Formula, Symmetry, Case, Method, Remark, Maximum zone-center phonon frequency (no LO-TO splitting) [1/cm]
sodium aluminate (NaAlO2), P41212, -, r²SCAN, without LO-TO splitting, 879
C6Si5Ti, R3, -, PBEsol, without LO-TO splitting, 820
PdGeS4, P2/m, on the lattice of PdGeSe4, r2SCAN+rVV10, without LO-TO splitting, 334
KSScSe, P3m1, -, r²SCAN, without LO-TO splitting, 319
LaAuZn2Ga, I4mm, -, PBEsol, without LO-TO splitting, 202
CGeZr2 MAX phase, -, -, PET-OMat-S (machine-learned potential), without LO-TO splitting, 548
Co3HfIn3Zn3Zr2, Imm2, (001)-plane biaxial strain: +1%, r²SCAN, without LO-TO splitting, 232
CsCl-type LiPd, Pm-3m, -, SevenNet-0 (machine-learned potential), without LO-TO splitting, 318
Mo5Cu, C2/m, -, PBEsol, without LO-TO splitting, 250
CuNb4, C2/m, -, r²SCAN, without LO-TO splitting, 209
SbTiZn2, I-4m2, -, MACE-MPA-0 (machine-learned potential), without LO-TO splitting, 210
PdAgZn, I4mm, -, PET-OMAD-S (machine-learned potential), without LO-TO splitting, 199
Li3SSe3Ta, Cm, -, HSEsol, without LO-TO splitting, 417
ordered Ga0.5Al0.5N, Pmm2, -, r²SCAN, without LO-TO splitting, 793
Mg2Zn, I4/mcm, -, vdW-DF-cx, without LO-TO splitting, 292
O2TeV, C2/m, -, r2SCAN+U, has imaginary modes; without LO-TO splitting, 483